Simulation summary

compound & symmetry & method & result \\
\hline
Fe2YAsN & Cmcm & r²SCAN & elastic modulus c44 79.1 GPa; elastic modulus c55 83.7 GPa; elastic modulus c66 75.7 GPa \\
TaNbNiPd & P4mm & r²SCAN & elastic modulus c11 264 GPa; elastic modulus c12 204 GPa; elastic modulus c13 169 GPa; elastic modulus c33 292 GPa; elastic modulus c44 102 GPa; elastic modulus c66 94.4 GPa \\
Pt3Co2Ti4 & P-3m1 & r²SCAN & elastic modulus c11 292 GPa; elastic modulus c12 149 GPa; elastic modulus c13 133 GPa; elastic modulus c33 244 GPa; elastic modulus c44 59.2 GPa; elastic modulus c14 -37.9 GPa \\
TiInNiS3 & P2_1/m & r²SCAN & elastic modulus c44 30.5 GPa; elastic modulus c55 28.4 GPa; elastic modulus c66 25.1 GPa; elastic modulus c15 3.7 GPa; elastic modulus c25 6.1 GPa; elastic modulus c35 23.2 GPa \\
InNiO3 & R3c & r2SCAN+U & elastic modulus c11 294 GPa; elastic modulus c12 158 GPa; elastic modulus c13 106 GPa; elastic modulus c33 197 GPa; elastic modulus c44 68.4 GPa; elastic modulus c14 -3.4 GPa \\
ThPt2 & I4/mmm & r²SCAN & elastic modulus c11 238 GPa; elastic modulus c12 121 GPa; elastic modulus c13 118 GPa; elastic modulus c33 244 GPa; elastic modulus c44 70.4 GPa; elastic modulus c66 72.4 GPa \\
Ir2Mg2Si & Immm & r²SCAN & elastic modulus c11 251 GPa; elastic modulus c12 132 GPa; elastic modulus c13 97.8 GPa; elastic modulus c22 349 GPa; elastic modulus c23 66.4 GPa; elastic modulus c33 150 GPa \\
TiHf2Se4 & C2/m & r²SCAN & elastic modulus c44 58.7 GPa; elastic modulus c55 48.4 GPa; elastic modulus c66 50.5 GPa; elastic modulus c15 -18.4 GPa; elastic modulus c25 12.0 GPa; elastic modulus c35 13.6 GPa \\
AuRbS & Cmcm & r2SCAN+rVV10 & elastic modulus c11 52.0 GPa; elastic modulus c12 3.3 GPa; elastic modulus c13 3.4 GPa; elastic modulus c22 49.7 GPa; elastic modulus c23 24.0 GPa; elastic modulus c33 30.4 GPa \\
VSb3(PO4)6 & P1 & r2SCAN+U & elastic modulus c11 130 GPa; elastic modulus c12 16.7 GPa; elastic modulus c13 51.0 GPa; elastic modulus c22 131 GPa; elastic modulus c23 50.6 GPa; elastic modulus c33 113 GPa \\
V2TiScO6 & R3 & r2SCAN+U & elastic modulus c11 316 GPa; elastic modulus c12 156 GPa; elastic modulus c13 144 GPa; elastic modulus c33 300 GPa; elastic modulus c44 77.8 GPa; elastic modulus c14 -2.5 GPa \\
AgPt5Ba12 & C2/m & r2SCAN+rVV10 & elastic modulus c11 33.4 GPa; elastic modulus c12 12.6 GPa; elastic modulus c13 8.2 GPa; elastic modulus c22 33.3 GPa; elastic modulus c23 8.2 GPa; elastic modulus c33 18.6 GPa \\